First-principles data

Formula  Space group  Functional  Remark  Result
orthorhombic perovskite CaCoO3  Pnma  r2SCAN  -  conventional cell volume (Z = 4) 209.8 Å³; volume per atom 10.49 Å³
InAl3P3As  P3m1  mBEEF  -  cell volume V 178.1 Å³; number of formula units Z 1; volume per atom 22.26 Å³
Ga2Sb2Se3Te3  P2/m  r2SCAN+D3(BJ)  -  unit cell volume 272.4 Å³; number of formula units Z 1; volume per atom 27.24 Å³
W$_{6}$Re$_{2}$AuC$_{7}$  P$\bar{6}$m2  r2SCAN  -  volume of the unit cell (16 atoms) 177.3 Å³; volume per atom 11.08 Å³
Ni$_{5}$Sn  C2/m  r2SCAN  -  unit cell volume 142.8 Å³; number of formula units Z 2
low-temperature lithium orthoarsenate  -  HSE06  -  volume of the conventional unit cell (Z = 2) 166.6 Å³; volume per atom 10.41 Å³
K$_{2}$NaN  Fm$\bar{3}$m  r2SCAN  -  cell volume (16 atoms) 342.1 Å³
Sc$_{3}$AlN$_{4}$  C2/m  r2SCAN  -  unit cell volume 171.3 Å³; number of atoms in the cell 16; volume per atom 10.71 Å³
Pb$_{8}$S$_{2}$Se$_{3}$Te$_{3}$  Pmm2  PBE  -  conventional cell volume 511.9 Å³; number of atoms in the cell 16
ZnAl  P63/mmc  r2SCAN  -  cell volume (Z = 6) 181.7 Å³; volume per atom 15.14 Å³
Sc3RuC4  Immm  r2SCAN  -  unit cell volume (16 atoms) 184.0 Å³; volume per atom 11.50 Å³
RuB2-type osmium diboride  -  r2SCAN+D4  -  unit cell volume 54.54 Å³; number of formula units Z 2; volume per atom 9.090 Å³
Ag$_{3}$In  C2/m  PET-OMat-S (machine-learned potential)  -  cell volume (Z = 4) 308.2 Å³; volume per atom 19.26 Å³
CuScGaC$_{2}$  P$\bar{4}$m2  PBEsol  -  volume of the conventional unit cell (5 atoms) 65.24 Å³; volume per atom 13.05 Å³
Cu4ZnGa3  R-3m  PET-OMat-S (machine-learned potential)  -  cell volume V (hexagonal axes) 325.9 Å³; number of formula units Z 3; volume per atom 13.58 Å³
Rb$_{2}$CsNbO$_{4}$  I$\bar{4}$2m  AM05  -  unit-cell volume (Z = 2) 404.3 Å³
La$_{2}$RuSn  Pnma  r2SCAN  -  volume of the unit cell 461.4 Å³; number of formula units Z 4
Co$_{2}$Ir$_{2}$GeSi$_{3}$  Pm  SevenNet-l3i5 (machine-learned potential)  -  conventional cell volume 106.7 Å³; number of formula units Z 1
MgHPO4  P21  r2SCAN  -  volume of the unit cell (Z = 2) 137.5 Å³
ZrHg$_{2}$Sb  I$\bar{4}$m2  MS-PBEl  -  cell volume V (8 atoms) 176.5 Å³; volume per atom 22.06 Å³
SnSSe  P6$_{3}$mc  PBE+D3(BJ)  -  cell volume 136.8 Å³; number of atoms in the cell 6
27R-carborundum  -  r2SCAN  -  cell volume V (hexagonal axes) 557.8 Å³; number of atoms in the cell 54
ZnPb$_{3}$S$_{4}$  C2/m  r2SCAN  doubtful: it relaxed to a cell whose proportions differ from the given one's by over 8%  unit cell volume (Z = 2) 412.4 Å³
CdCu$_{4}$  I4/m  PET-OMAD-S (machine-learned potential)  -  cell volume (Z = 2) 129.3 Å³